{"compound": "KMg2(BF4)F4", "space_group": "C2/m", "system": "(001) facet", "method": "r²SCAN", "surface IP [eV]": 7.8}
{"compound": "Fe2O(SO4)2", "space_group": "C2/m", "system": "(10-1) facet, O-terminated, with FeO2 beneath, from the bulk band edges", "method": "HSE06", "surface IP [eV]": 8.7}
{"compound": "ordered Cd0.8Zn0.2Se0.2Te0.8", "space_group": "I-4m2", "system": "(100) facet, 9.0 Å thick film", "method": "r²SCAN", "surface IP [eV]": 5.5}